First-principles data

Crystal	Symmetry	Method	Remark	Magnetic moment per formula unit [μB]
Ni₃Co₃VMn	Amm2	PBEsol	another spin order may be lower	5.68
Zn₃PtP₂	P-4m2	r2SCAN	-	0.00
PdCu2Sb2	P21/m	PBEsol	-	0.00
Mn2Au	I4/mmm	r2SCAN	-	0.00
Ge₂NiCl₆	P-3	r2SCAN+SOC	another spin order may be lower	2.00
NaBO₂ (sodium metaborate)	R-3m	r2SCAN	-	0.00
SiS₃	P-1	r2SCAN+rVV10	-	0.00
ZnRb₂Se₂	Ibam	r2SCAN+rVV10	-	0.00
Ga₃CuAs₂Se₂	P-4m2	r2SCAN	-	0.00
BaMg2Bi2	P-3m1	r2SCAN	-	0.00
PtYGe	I4₁md	r2SCAN	-	0.00
ZnVCaF₆	P312	HSE06	another spin order may be lower	3.00